formula & space group & case & functional & average isomer shift relative to Ir metal [mm/s] \\
\hline
orthorhombic Ir$_3$NbMg$_2$ & Cmmm & Mössbauer hyperfine parameters of 193Ir & r2SCAN meta-GGA & 0.37 \\
tetragonal GaIr$_3$Sc$_4$ & P4/mmm & Mössbauer hyperfine parameters of 193Ir & r2SCAN meta-GGA & 1.31 \\
monoclinic Ir$_3$Ag$_2$O$_8$ & C2/m & Mössbauer hyperfine parameters of 193Ir & r2SCAN meta-GGA & -0.41 \\
orthorhombic Ir$_5$NiNb$_2$ & Amm2 & Mössbauer hyperfine parameters of 193Ir & r2SCAN meta-GGA & 0.75 \\
monoclinic PdIr$_3$La$_6$ & P2$_1$/m & Mössbauer hyperfine parameters of 193Ir & r2SCAN meta-GGA & 3.53 \\
monoclinic IrAsP & P2$_1$ & Mössbauer hyperfine parameters of 193Ir & r2SCAN meta-GGA & 0.12 \\
tetragonal Al$_2$AuIr$_2$CrTi$_2$ & P-4m2 & Mössbauer hyperfine parameters of 193Ir & r2SCAN meta-GGA & 0.80 \\
Co2Ru2Ir5 & P-1 & 193Ir Mössbauer spectrum & r2SCAN meta-GGA & 0.64 \\